| Crystal | Symmetry | Theory | Result |
|---|---|---|---|
| Ba₂NdInS₅ | Cmc2₁, No. 36 | r2SCAN+rVV10 shifted to the HSE06 gap | static refractive index n(0) 2.33; high-frequency relative permittivity 5.45; index of refraction at 589 nm 2.47; birefringence in the long-wavelength limit 0.045; 589 nm birefringence 0.055; absorption threshold for vertical transitions at α = 1 μm⁻¹ 2.71 eV |
| Fr₂AgBiBr₆ | Fm3̄m, No. 225 | r2SCAN shifted to the HSE06 gap+SOC | static refractive index n(0) 2.25; high-frequency relative permittivity 5.04; index of refraction at 589 nm 2.60; absorption threshold for vertical transitions at α = 1 μm⁻¹ 2.44 eV; calculated onset energy in excess of the band gap E_g 0.63 eV; absorption threshold for vertical transitions at α = 10 μm⁻¹ 2.54 eV |